Q: What does DFT (r2SCAN) give for PtLa<sub>2</sub> (Pnma)?
A: The volume of the unit cell is 347.3 Å³ and the number of formula units Z is 4.

Task: estimate the r²SCAN+rVV10 result for PdB<sub>2</sub>F<sub>8</sub> (C2/m) (remark: doubtful: it relaxed to a cell whose proportions differ from the given one's by over 8%).
Answer: volume of the unit cell (Z = 2) 252.7 Å³

Q: What does PET-OMAD-S (machine-learned potential) give for 2H-silver cobaltite?
A: The unit cell volume is 85.48 Å³ and the number of atoms in the cell is 8.

Q: What does DFT (r2SCAN) give for BiIn<sub>2</sub>Pt<sub>3</sub> (Cmcm)?
A: The cell volume V is 505.9 Å³ and the number of formula units Z is 4.

Q: What does hybrid DFT (HSE06) give for NaKCs<sub>4</sub>At<sub>6</sub> (C2/m)?
A: The unit cell volume (Z = 2) is 1346 Å³.

Q: What does DFT (r2SCAN) give for Ru2CuAl (Fm-3m)?
A: The unit-cell volume (Z = 4) is 207.5 Å³.

Task: estimate the r²SCAN+D3(BJ)-ATM result for RbP<sub>3</sub> (I4/mcm).
Answer: unit cell volume (16 atoms) 521.9 Å³ and volume per atom 32.62 Å³

Task: estimate the SOGGA11 result for AuCaSb (Amm2).
Answer: cell volume (6 atoms) 165.6 Å³

Task: estimate the PET-OMat-S (machine-learned potential) result for K4Cu2AsSb (Amm2).
Answer: unit cell volume 495.5 Å³ and number of formula units Z 2

Task: estimate the DFT (r2SCAN) result for SnCdAsP (Cc).
Answer: cell volume (16 atoms) 429.8 Å³

Task: estimate the DFT (r2SCAN) result for SrNaP (R-3m).
Answer: unit cell volume (hexagonal axes, Z = 6) 538.1 Å³ and volume per atom 29.90 Å³

Task: estimate the DFT (r2SCAN) result for HfTiN2 (Fd-3m).
Answer: cell volume V 678.4 Å³ and number of formula units Z 16

Task: estimate the DFT (r2SCAN) result for CoNi<sub>3</sub>SiPb<sub>3</sub> (Pm).
Answer: unit cell volume 136.2 Å³ and number of formula units Z 1

Q: What does DFT-PBEsol give for Sn<sub>3</sub>Sb<sub>2</sub> (P-3m1)?
A: The volume of the unit cell (Z = 1) is 149.2 Å³.

Task: estimate the r²SCAN+rVV10 result for Bi2MgSnO6 (P21/c).
Answer: cell volume 252.6 Å³ and number of formula units Z 2

Task: estimate the DFT (r2SCAN) result for Rb3Sn2F7 (Fmm2).
Answer: volume of the conventional unit cell 1080 Å³, number of atoms in the cell 48 and volume per atom 22.50 Å³

Task: estimate the r²SCAN+rVV10 result for Fe<sub>2</sub>Sr<sub>3</sub>O<sub>5</sub>Cl<sub>2</sub> (I4/mmm).
Answer: unit cell volume 365.5 Å³, number of atoms in the cell 24 and volume per atom 15.23 Å³

Q: What does DFT (LDA) give for rutile-type silicon(IV) oxide?
A: The cell volume V (Z = 2) is 46.01 Å³.

Q: What does DFT (LDA) give for Ir2PtRuSi4 (Pm)?
A: The cell volume is 110.3 Å³, the number of formula units Z is 1 and the volume per atom is 13.79 Å³.

Q: What does hybrid DFT (HSE06) give for Tl<sub>2</sub>Li<sub>2</sub>STe<sub>3</sub> (C2)?
A: The unit cell volume is 498.1 Å³, the number of formula units Z is 2 and the volume per atom is 31.13 Å³.

Task: estimate the DFT (r2SCAN) result for Al<sub>2</sub>Co<sub>2</sub>FeTi (P3m1).
Answer: cell volume V 70.38 Å³ and number of atoms in the cell 6

Task: estimate the DFT-PBEsol result for PtNi<sub>3</sub>La<sub>2</sub>Si<sub>2</sub>Ge<sub>2</sub> (I2<sub>1</sub>2<sub>1</sub>2<sub>1</sub>).
Answer: volume of the unit cell 666.0 Å³ and number of formula units Z 4

Task: estimate the r²SCAN+rVV10 result for tricopper nitride (Pm-3m).
Answer: volume of the conventional unit cell (4 atoms) 53.76 Å³ and volume per atom 13.44 Å³

Task: estimate the DFT (LDA) result for SnInAu<sub>3</sub>Cu<sub>3</sub> (Pmm2).
Answer: cell volume V (8 atoms) 133.7 Å³ and volume per atom 16.71 Å³

Task: estimate the SevenNet-l3i5 (machine-learned potential) result for TiLu<sub>2</sub>O<sub>5</sub> (C2/c).
Answer: unit cell volume 407.6 Å³ and number of formula units Z 4

Task: estimate the DFT (r2SCAN) result for Ba2SrCaTi4O12 (I4mm).
Answer: volume of the conventional unit cell 493.1 Å³ and number of formula units Z 2

Task: estimate the hybrid DFT (HSE06) result for CoFeMn<sub>2</sub>C<sub>4</sub> (C2) (remark: doubtful).
Answer: unit cell volume (Z = 2) 164.4 Å³

Q: What does CHGNet 0.3.0 (machine-learned potential) give for barium monoferrite (Fe<sub>2</sub>BaS<sub>4</sub>)?
A: The unit cell volume is 294.2 Å³ and the number of formula units Z is 2.

Q: What does PET-MAD-S 1.6 (machine-learned potential) give for CuScBaSe<sub>3</sub> (P2<sub>1</sub>/m)?
A: The unit-cell volume (12 atoms) is 302.3 Å³.

Task: estimate the vdW-DF2 result for chalcopyrite AgGaS2 (I-42d).
Answer: conventional cell volume 389.6 Å³ and number of atoms in the cell 16

Q: What does mBEEF give for Sr2Cr3As2O2 (I-4m2)?
A: The unit cell volume (Z = 2) is 309.7 Å³ and the volume per atom is 17.21 Å³.

Q: What does DFT (r2SCAN) give for Y<sub>2</sub>LaMg<sub>5</sub> (Fmmm)?
A: The unit cell volume is 866.5 Å³ and the number of formula units Z is 4.